crystal & symmetry & system & functional & result \\
\hline
TaSnS$_2$ & No. 194 & (10-11) surface plane, outermost layer a half-occupied layer of S, subsurface Sn & r2SCAN & work function Φ 4.73 eV \\
Sb4O5Br2 & P21/c & - & r2SCAN & low-frequency dielectric constant 26.5 \\
Rb$_6$H$_5$Cl & No. 12 & - & r²SCAN+rVV10 & distance to the convex hull 11 meV per atom; cohesive energy 2.10 eV atom⁻¹; D$_{calc}$ 2.72 g/cm^3 \\
In3ZrS6 & P21/m & - & HSE06 & calculated E$_g$^SOC 0.00 eV \\
Sn$_2$NbTiAs$_2$ & No. 99 & +3% biaxial strain in the (001) plane & PBEsol & average volume per atom 20.3 Å³ per atom \\
YIrC2 & Amm2 & - & r2SCAN & R(450 nm) 32 %; R(550 nm) 38 %; R(633 nm) 44 %; R(650 nm) 45 % \\
W$_3$Te$_4$ & No. 148 & - & HSE06 & calculated E$_g$^SOC 0.05 eV \\
HgTlCl$_3$ & No. 62 & - & HSE06 & average volume per atom 31.6 Å³ per atom \\